Formula, Space group, Theory, Cohesive energy correction ΔE_coh from diffusion quantum Monte Carlo [eV atom⁻¹]
HAsO3, P-1, "diffusion Monte Carlo on cohesion (with LDA's fixed nodes, against r²SCAN+rVV10)", -0.05